Simulation summary

Within r2SCAN meta-GGA, Ba₃Pd₇Sn₂ [R3̄m] is found to have a volume of the unit cell (hexagonal axes, 36 atoms) of 797.8 Å³ and a volume per atom of 22.16 Å³.
Within r2SCAN meta-GGA, GeTaN₃ [Cc] is found to have a volume of the unit cell (Z = 4) of 325.0 Å³ and a volume per atom of 16.25 Å³.
ordered W₀.₅Mo₀.₅N [P3m1] was studied in r2SCAN meta-GGA, where its volume of the unit cell equals 46.79 Å³ and its number of atoms in the cell equals 4.
Nb₃Sn (niobium-three-tin) [Pm3̄m] was studied in PET-MAD-S 1.6 (machine-learned potential), where its volume of the unit cell equals 75.07 Å³ and its number of atoms in the cell equals 4.
Within GGA-PBEsol, Mn₂AgSnSe₄ [I4̄2m] is found to have a volume of the unit cell of 407.8 Å³ and a number of formula units Z of 2.
Ag3Sn [P-6m2] was studied in WC, where its volume of the unit cell equals 74.59 Å³ and its number of atoms in the cell equals 4.
Within MACE-MPA-0 (machine-learned potential), Zn2SiGeP4 [I-4] is found to have a volume of the unit cell of 320.8 Å³, a number of atoms in the cell of 16 and a volume per atom of 20.05 Å³.
Within PET-MAD-S 1.6 (machine-learned potential), Y₄Zr₄Pb₃Sb [I4mm] is found to have a volume of the unit cell (24 atoms) of 642.1 Å³.
Within r²SCAN+rVV10, Cr₂Mo₂Te₅ [P1̄] is found to have a volume of the unit cell of 1333 Å³ and a number of formula units Z of 6.
Within SG4, WRuCu [I4mm] is found to have a volume of the unit cell (6 atoms) of 81.47 Å³.
Sr₃SnTe₄ [Pmm2] was studied in r2SCAN meta-GGA, where its volume of the unit cell equals 295.4 Å³, its number of formula units Z equals 1 and its volume per atom equals 36.92 Å³.
ordered Mg₀.₇₅Hg₀.₂₅S [P4̄3m] was studied in MACE-MPA-0 (machine-learned potential), where its volume of the unit cell equals 193.2 Å³ and its number of atoms in the cell equals 8.
NaCl-type lanthanum mononitride was studied in r²SCAN0, where its volume of the unit cell equals 148.2 Å³ and its number of formula units Z equals 4.
Within HISS+SOC, SrPbSO6 [P312] is found to have a volume of the unit cell of 117.5 Å³ and a number of atoms in the cell of 9.
LaCuSi₃ [I4mm] was studied in r²SCAN+rVV10, where its volume of the unit cell equals 176.1 Å³ and its number of formula units Z equals 2.
Ti₂Mo₂AgCu₅ [P4mm] was studied in r2SCAN meta-GGA, where its volume of the unit cell equals 140.8 Å³ and its number of formula units Z equals 1.
Within HSE06 hybrid DFT, AgHg₂GaSe₃S [Cm] is found to have a volume of the unit cell of 421.8 Å³ and a number of formula units Z of 2.
Within MACE-MPA-0 (machine-learned potential), K₂TaCl₆ (potassium hexachlorotantalate(IV)) [Fm3̄m] is found to have a volume of the unit cell of 1046 Å³ and a number of formula units Z of 4.
α-titanium nitride bromide was studied in r²SCAN+rVV10, where its volume of the unit cell equals 109.4 Å³ and its number of formula units Z equals 2.
Within PET-OMat-S (machine-learned potential), Co₃Zn₂Si [P3̄m1] is found to have a volume of the unit cell of 68.15 Å³, a number of atoms in the cell of 6 and a volume per atom of 11.36 Å³.
Y₄N₃ [R3̄m] was studied in r2SCAN meta-GGA, where its volume of the unit cell (hexagonal axes) equals 364.8 Å³ and its number of formula units Z equals 3.
Within OFR2, Ca₂PdRh [Fm3̄m] is found to have a volume of the unit cell of 319.9 Å³, a number of atoms in the cell of 16 and a volume per atom of 20.00 Å³.
Ti₃Nb₃Ir₂ [R32] was studied in r2SCAN meta-GGA, where its volume of the unit cell (hexagonal axes) equals 390.0 Å³ and its number of atoms in the cell equals 24.
WReB6 [R3m] was studied in r2SCAN meta-GGA, where its volume of the unit cell (hexagonal axes, Z = 3) equals 217.7 Å³ and its volume per atom equals 9.070 Å³.
Within r2SCAN meta-GGA, Ag₂BeSiTe₄ [I4̄2m] is found to have a volume of the unit cell of 452.0 Å³, a number of formula units Z of 2 and a volume per atom of 28.25 Å³.
Within GGA-PBEsol, ordered Ga₀.₅Al₀.₅As₀.₅Sb₀.₅ [R3m] is found to have a volume of the unit cell (hexagonal axes) of 618.5 Å³ and a number of atoms in the cell of 24.
Within r²SCAN+U, Ba2NiPuO6 [Fm-3m] is found to have a volume of the unit cell of 570.0 Å³ and a number of formula units Z of 4.
Within CAM-B3LYP, ordered MgS₀.₅Te₀.₅ [P3m1] is found to have a volume of the unit cell (4 atoms) of 111.0 Å³.
Within DFT-LDA, PdPtGe [P4/nmm] is found to have a volume of the unit cell (6 atoms) of 91.82 Å³.
MnFe₃Si₄ [Im3̄m] was studied in r2SCAN meta-GGA, where its volume of the unit cell equals 163.4 Å³, its number of formula units Z equals 2 and its volume per atom equals 10.21 Å³.
Ti₂NiPt₂CuAl₂ [P4̄m2] was studied in r2SCAN meta-GGA, where its volume of the unit cell equals 112.8 Å³, its number of formula units Z equals 1 and its volume per atom equals 14.10 Å³.
Within r2SCAN meta-GGA, DyIr2Be3 [P6/mmm] is found to have a volume of the unit cell (Z = 1) of 82.68 Å³.